At the DFT-PBEsol level, a neutral arsenic-on-tellurium antisite defect in YAsTe [#129] (48-atom supercell) (remark: doubtful: the cells may differ in a second way, such as a distortion that only some of them made, so their differences needn't come from the stated change) shows a density of electronic states g(E) within roughly 0.4 eV on either side of the Fermi level of 0.325 states/eV per atom. According to r²SCAN+rVV10 shifted to the HSE06 gap, Tl2CeAg2Te4 [C2/m] has a calculated absorption onset energy minus bandgap of 0.48 eV, a direct absorption edge (α = 10 μm⁻¹) of 1.61 eV, a direct optical absorption coefficient α at λ = 589 nm of 29 per μm and an ideal solar cell efficiency for a 0.5 μm thick absorber with direct absorption only of 15.4 %.